Simulation summary

Sr2Cu (space group I4/mcm, no. 140) by r2SCAN meta-GGA -> unit cell volume 426.6 Å³, number of formula units Z 4
SrLa3Cr4O12 (space group Cm, no. 8) by r2SCAN+U -> unit cell volume 463.6 Å³, number of atoms in the cell 40, volume per atom 11.59 Å³
TiMo (space group Cmme, no. 67) by r2SCAN meta-GGA -> unit cell volume (Z = 4) 130.1 Å³
YTh7C (space group R3m, no. 160) by r2SCAN meta-GGA -> cell volume V (hexagonal axes, Z = 3) 804.9 Å³
Ba2CoSbO6 (space group I4/mmm, no. 139) by r2SCAN+U -> unit-cell volume 267.2 Å³, number of atoms in the cell 20, volume per atom 13.36 Å³
Zn2GeO3 (space group P212121, no. 19) by r2SCAN meta-GGA -> unit cell volume (24 atoms) 319.0 Å³
Ge2PtSe2S4 (space group Cm, no. 8) by r2SCAN+rVV10 -> unit-cell volume 373.9 Å³, number of atoms in the cell 18
TiZrSnC (space group P-6m2, no. 187) by r2SCAN meta-GGA -> unit cell volume (Z = 2) 131.8 Å³